Simulation summary

When Y₂ZnTe (space group Cmcm, #63) is calculated with Ziman's formula (on r2SCAN's electron-phonon coupling, with PBEsol's spin-orbit correction), the rise of the phonon-limited resistivity with temperature at 300 K in r2SCAN, with any correction for spin-orbit coupling is 0.346 % per K.